DFT results

Formula  Space group  System  Method  Remark  Result
rhombohedral lithium scandium aluminum selenide Li₄Sc₃AlSe₈  No. 166  -  r2SCAN shifted to the HSE06 gap  -  n(0) 2.66; ε∞ 7.06; optical constant n at 589 nm 2.98; long-wavelength Δn 0.201; optical birefringence at 589 nm 0.401; optical absorption edge at 1 μm⁻¹ (direct transitions only) 2.10 eV
hexagonal titanium manganese silicide Ti₃Mn₂Si₃  No. 193  (101̄1) face  r2SCAN  -  surface formation energy 2.2 J/m²
orthorhombic bismuth indium sulfide Bi₂InS₄  No. 55  (010) face, S termination above Bi  r2SCAN  -  surface formation energy 0.2 J/m²
cubic MgPt₆Cu intermetallic  No. 225  -  SG4  without LO-TO splitting  ω_max(Γ) 304 cm⁻¹
In3Ga2Sn3  P-1  -  r2SCAN  -  average Bader charge of In 0.15 e; average Bader charge of Ga -0.06 e; average Bader charge of Sn -0.11 e
monoclinic In₄P₆N₁₂S  No. 8  -  r2SCAN with spin–orbit coupling  The undoped crystal's own electrons and holes change the coefficient by 10 μV/K or more up to 10¹⁹ per cm³ at 900 K, and the second set's often at heavier doping and lower temperature too. Those values hang on the gap, and on giving electrons and holes the same relaxation time. r2SCAN usually makes a gap too narrow. HSE06 gives these bands a gap of 1.52 eV  undoped Seebeck coefficient at 600 K -103 μV K⁻¹; undoped Seebeck coefficient at 900 K -73 μV K⁻¹
orthorhombic Sr₄SbNTe  No. 63  at T = 300 K  r2SCAN+rVV10  -  a-axis κph within one 100 nm crystallite 1.9 W/m-K; κL ∥ b (within one 100 nm grain) 0.76 W/m-K; c-axis lattice thermal conductivity of a single 100 nm grain 1.9 W/m-K
face-centered cubic rhodium  -  (001) face, 9.4 Å thick layer  r2SCAN  -  average distance from each atom to its closest neighbor 2.640 angstrom; film thickness measured between the outermost atomic centers 7.458 angstrom; shortest interatomic distance d_min 2.628 angstrom
orthorhombic Ta₂Ni₅ intermetallic  No. 72  -  r2SCAN  -  absorption cross section per unit volume of a small sphere in water from 400 to 700 nm 10 μm²/μm³; absorption cross section per unit volume of a small sphere in water from 700 to 1350 nm 3.5 μm²/μm³
hexagonal lutetium copper gallium oxide Lu₂Cu₃GaO₆  No. 193  -  r2SCAN+U  -  magnetic moment 0.0 μB/atom
tetragonal iron boride Fe₃B₂  No. 127  under 3 GPa pressure  PBEsol  doubtful  cell parameter along the c axis 2.821 angstrom
monoclinic rubidium copper palladium selenide RbCuPdSe₅  No. 11  n-type carriers  HSE06 with spin–orbit coupling  -  Seebeck coefficient at 900 K and a carrier concentration of 1e+18 cm⁻³ -698 μV K⁻¹; Seebeck coefficient at 900 K and a carrier concentration of 1e+19 cm⁻³ -500 μV K⁻¹; Seebeck coefficient at 900 K and a carrier concentration of 1e+20 cm⁻³ -306 μV K⁻¹; Seebeck coefficient at 900 K and a carrier concentration of 1e+21 cm⁻³ -137 μV K⁻¹
tetragonal Ti₄CrGa₃ intermetallic  No. 139  -  r2SCAN  -  R(450 nm) 55 %; R(550 nm) 56 %; R(633 nm) 58 %; R(650 nm) 59 %
monoclinic Pb₄SnSe₄Te  No. 8  (010) face, 4.3 Å thick layer  HSE06  -  average distance from each atom to its closest neighbor 2.822 angstrom; film thickness measured between the outermost atomic centers 2.226 angstrom; shortest interatomic distance d_min 2.726 angstrom
K3TcH8  I-42m  -  r2SCAN  -  r²SCAN bandgap excluding SOC 2.63 eV
orthorhombic Sc₂Ru₃Sn intermetallic  No. 65  -  r2SCAN  -  number of electrons in occupied 5p states per Sn atom 2.7; centre of gravity of the occupied Sn 5p states with respect to the Fermi energy -3.61 eV
tetragonal Ti₂Ir₉Zn intermetallic  No. 123  -  r2SCAN  -  absorption cross section per unit volume of a small sphere in water from 400 to 700 nm 7.5 μm²/μm³; absorption cross section per unit volume of a small sphere in water from 700 to 1350 nm 3.6 μm²/μm³
orthorhombic yttrium indium oxide Y₃InO₆  No. 36  -  r2SCAN  -  lattice thermal conductivity along the most conductive direction at 300 K (BTE, r2SCAN) 4.55 W/m-K
monoclinic hafnium germanate (HfGeO₄)  No. 12  -  r2SCAN  -  frequency of the lowest Γ-point optical mode (negative values denote imaginary frequencies) 79.59 cm⁻¹
orthorhombic LaSi₂P₆  No. 36  Se at the P position, site multiplicity 8, Wyckoff letter b, coordinates 0.21, 0.12, 0.04  DD-RSH-CAM  -  E(-1/+1) - E_VBM 1.23 eV; E_CBM - E(-1/+1) 0.20 eV
orthorhombic thulium nickelate (TmNiO₃)  No. 62  -  r2SCAN+DMFT at 600 K  4f levels left out  proportion of states on the magnetic ions at that gap's poorer edge 11 %
monoclinic C₁₁H₉NO₄  No. 4  -  r2SCAN+rVV10  -  electric field gradient Vzz at N -7.18 ×10²¹ V/m²; nitrogen electric field gradient (EFG) asymmetry parameter 0.20; size of the N NMR quadrupolar coupling CQ 3.55 MHz; highest NQR transition frequency for N 2.84 MHz
FrLiBeF4  P21/c  -  r2SCAN  -  minimum Be–F interatomic distance 1.55 angstrom; minimum Li–F interatomic distance 1.82 angstrom; minimum Fr–F interatomic distance 3.09 angstrom
orthorhombic calcium bismuth aluminum oxide CaBiAlO₄  No. 63  -  r2SCAN shifted to the HSE06 gap with spin–orbit coupling  -  n(0) 2.12; ε∞ 4.51; optical constant n at 589 nm 2.25; long-wavelength Δn 0.096; optical birefringence at 589 nm 0.119; optical absorption edge at 1 μm⁻¹ (direct transitions only) 2.89 eV